Computed values

Q: What does Stillinger-Weber (force field) give for Cd3 Se4 Zn1 (space group P$\bar{4}$3m, No. 215)?
A: The unit cell volume is 211.2 Å³ and the number of atoms in the cell is 8.

Task: estimate the r²SCAN+rVV10 result for Ag1 As1 Rb2 Se4 (space group I$\bar{4}$2m, No. 121).
Answer: unit cell volume (Z = 2) 462.9 Å³ and volume per atom 28.93 Å³

Task: estimate the PET-MAD-S 1.6 (machine-learned potential) result for Ca2 O7 Ta2 (space group C2/m, No. 12).
Answer: unit-cell volume (22 atoms) 351.7 Å³ and volume per atom 15.99 Å³

Task: estimate the HSE result for Cu1 Hf1 Pd1 (space group P4/mmm, No. 123).
Answer: unit cell volume 96.44 Å³ and number of atoms in the cell 6